{"compound": "YSc2N3", "space_group": "Immm", "method": "r2SCAN", "average on-site harmonic force constant for yttrium [N/m]": 265, "average on-site harmonic force constant for scandium [N/m]": 199, "average on-site harmonic force constant for nitrogen [N/m]": 172}
{"compound": "AgAlSiTe4", "space_group": "I-4", "method": "r2SCAN+rVV10", "average on-site harmonic force constant for silver [N/m]": 52, "average on-site harmonic force constant for aluminum [N/m]": 130, "average on-site harmonic force constant for silicon [N/m]": 182, "average on-site harmonic force constant for tellurium [N/m]": 115}
{"compound": "MnPtS4", "space_group": "#12", "method": "r2SCAN+rVV10", "average on-site harmonic force constant for manganese [N/m]": 193, "average on-site harmonic force constant for platinum [N/m]": 331, "average on-site harmonic force constant for sulfur [N/m]": 154}
{"compound": "C2H14CuF8N2O4V2", "space_group": "#2", "method": "r2SCAN+U+rVV10", "average on-site harmonic force constant for fluorine [N/m]": 119}
{"compound": "CoMn2SiO4", "space_group": "#8", "method": "r2SCAN+U", "average on-site harmonic force constant for cobalt [N/m]": 96, "average on-site harmonic force constant for manganese [N/m]": 122, "average on-site harmonic force constant for silicon [N/m]": 663, "average on-site harmonic force constant for oxygen [N/m]": 250}
{"compound": "Zn2TeO5", "space_group": "#15", "method": "r2SCAN", "average on-site harmonic force constant for zinc [N/m]": 144, "average on-site harmonic force constant for tellurium [N/m]": 715, "average on-site harmonic force constant for oxygen [N/m]": 231}
{"compound": "SrSnOTe", "space_group": "#62", "method": "r2SCAN+rVV10", "average on-site harmonic force constant for strontium [N/m]": 91, "average on-site harmonic force constant for tin [N/m]": 131, "average on-site harmonic force constant for oxygen [N/m]": 142, "average on-site harmonic force constant for tellurium [N/m]": 64}
{"compound": "MnIn2F8", "space_group": "#12", "method": "r2SCAN+U", "average on-site harmonic force constant for manganese [N/m]": 171, "average on-site harmonic force constant for indium [N/m]": 310, "average on-site harmonic force constant for fluorine [N/m]": 116}
{"compound": "ZrWO4", "space_group": "I41/amd", "method": "r2SCAN+U", "average on-site harmonic force constant for zirconium [N/m]": 273, "average on-site harmonic force constant for tungsten [N/m]": 385, "average on-site harmonic force constant for oxygen [N/m]": 231}
{"compound": "wurtzite BeO", "space_group": "P63mc", "method": "r2SCAN", "average on-site harmonic force constant for beryllium [N/m]": 275, "average on-site harmonic force constant for oxygen [N/m]": 336}
{"compound": "Cu2HgSnTe2Se2", "space_group": "#5", "method": "r2SCAN+rVV10", "average on-site harmonic force constant for copper [N/m]": 64, "average on-site harmonic force constant for mercury [N/m]": 64, "average on-site harmonic force constant for tin [N/m]": 153, "average on-site harmonic force constant for tellurium [N/m]": 120, "average on-site harmonic force constant for selenium [N/m]": 119}
{"compound": "MgTiIrAl", "space_group": "#216", "method": "r2SCAN", "average on-site harmonic force constant for magnesium [N/m]": 138, "average on-site harmonic force constant for titanium [N/m]": 206, "average on-site harmonic force constant for iridium [N/m]": 168, "average on-site harmonic force constant for aluminum [N/m]": 147}
{"compound": "Ru2Sb3P", "space_group": "#6", "method": "r2SCAN", "average on-site harmonic force constant for ruthenium [N/m]": 236, "average on-site harmonic force constant for antimony [N/m]": 189, "average on-site harmonic force constant for phosphorus [N/m]": 165}
{"compound": "ZnBeTe2", "space_group": "#31", "method": "r2SCAN+rVV10", "average on-site harmonic force constant for zinc [N/m]": 99, "average on-site harmonic force constant for beryllium [N/m]": 93, "average on-site harmonic force constant for tellurium [N/m]": 134}
{"compound": "BiNiIn2O6", "space_group": "#146", "method": "r2SCAN+U", "average on-site harmonic force constant for bismuth [N/m]": 271, "average on-site harmonic force constant for nickel [N/m]": 153, "average on-site harmonic force constant for indium [N/m]": 236, "average on-site harmonic force constant for oxygen [N/m]": 148}
{"compound": "Sr2CuRhO6", "space_group": "I4/m", "method": "r2SCAN", "average on-site harmonic force constant for strontium [N/m]": 100, "average on-site harmonic force constant for copper [N/m]": 168, "average on-site harmonic force constant for rhodium [N/m]": 495, "average on-site harmonic force constant for oxygen [N/m]": 142}
{"compound": "Sm3Ga5O12", "space_group": "Ia-3d", "method": "r2SCAN", "average on-site harmonic force constant for samarium [N/m]": 231, "average on-site harmonic force constant for gallium [N/m]": 320, "average on-site harmonic force constant for oxygen [N/m]": 215}
{"compound": "AlCrF6", "space_group": "#148", "method": "r2SCAN+U", "average on-site harmonic force constant for aluminum [N/m]": 372, "average on-site harmonic force constant for chromium [N/m]": 460, "average on-site harmonic force constant for fluorine [N/m]": 171}
{"compound": "BaCaF2", "space_group": "#166", "method": "r2SCAN", "average on-site harmonic force constant for barium [N/m]": 82, "average on-site harmonic force constant for calcium [N/m]": 70, "average on-site harmonic force constant for fluorine [N/m]": 57}
{"compound": "AgCuCdSiSe4", "space_group": "#82", "method": "r2SCAN", "average on-site harmonic force constant for silver [N/m]": 53, "average on-site harmonic force constant for copper [N/m]": 61, "average on-site harmonic force constant for cadmium [N/m]": 73, "average on-site harmonic force constant for silicon [N/m]": 217, "average on-site harmonic force constant for selenium [N/m]": 135}
{"compound": "CuCo3(PO4)4", "space_group": "Pm", "method": "r2SCAN+U", "average on-site harmonic force constant for copper [N/m]": 350, "average on-site harmonic force constant for cobalt [N/m]": 273, "average on-site harmonic force constant for phosphorus [N/m]": 903, "average on-site harmonic force constant for oxygen [N/m]": 338}
{"compound": "CuAl5S8", "space_group": "#216", "method": "r2SCAN", "average on-site harmonic force constant for copper [N/m]": 79, "average on-site harmonic force constant for aluminum [N/m]": 154, "average on-site harmonic force constant for sulfur [N/m]": 164}
{"compound": "SrPd4O8", "space_group": "#166", "method": "r2SCAN", "average on-site harmonic force constant for strontium [N/m]": 89, "average on-site harmonic force constant for palladium [N/m]": 476, "average on-site harmonic force constant for oxygen [N/m]": 200}
{"compound": "Ba5OSe4", "space_group": "#79", "method": "r2SCAN+rVV10", "average on-site harmonic force constant for barium [N/m]": 72, "average on-site harmonic force constant for oxygen [N/m]": 41, "average on-site harmonic force constant for selenium [N/m]": 65}